{"formula": "octahydridosilsesquioxane (Si2O3H2)", "xc": "rev-vdW-DF2", "cell volume V (hexagonal axes, Z = 12) [Å³]": 1045, "volume per atom [Å³]": 12.44}
{"formula": "MAX-phase Cr2AlC", "xc": "r²SCAN+rVV10", "cell volume V [Å³]": 89.44, "number of formula units Z": 2, "volume per atom [Å³]": 11.18}
{"formula": "Mg2NiO3", "sg": "C2/m", "xc": "r²SCAN+U", "cell volume V (Z = 4) [Å³]": 221.5}
{"formula": "B2 AgF", "xc": "PBE", "cell volume V [Å³]": 27.84, "number of formula units Z": 1}